{"formula": "Mo₂CuAl₅", "sg": "#115", "xc": "PBEsol, quasi-harmonic to first order, at constant pressure, with the electrons' part, if any", "isobaric heat capacity C_p at 300 K (PBEsol) [J/(mol K)]": 177.6}